DFT-r2SCAN predicts that the ReTi2Zr6(40-3) surface in C2/m has a work function φ of 3.95 eV.
r2SCAN+rVV10 predicts that the PtSe7Ta2(401) surface in C2/m (top layer a half-occupied layer of Se, then a half-occupied layer of Se, Se, a half-occupied layer of Se, a half-occupied layer of Se and Ta4Pt2) has a work function φ of 5.33 eV.
DFT-r2SCAN predicts that the manganese ditelluride(0001) surface in P-3m1 has a work function φ of 5.01 eV.
DFT-r2SCAN predicts that the (11-20) surface of C40 TaSi2 in P6422 has a work function φ of 4.29 eV. Experimentally, TaSi2 (P6222) has a work function of 4.71 eV (298 K).